Computed values

LiSb (P4/mmm) was studied in PBEsol, where its unit cell volume (2 atoms) equals 42.23 Å³ and its volume per atom equals 21.12 Å³.